Simulation summary

| compound | space group | theory | result |
|---|---|---|---|
| InTe | Pm-3m | PBE+D3 | cell volume V 57.28 Å³; number of atoms in the cell 2 |
| GdCoSi | P4/nmm | r²SCAN | unit cell volume 105.2 Å³; number of formula units Z 2 |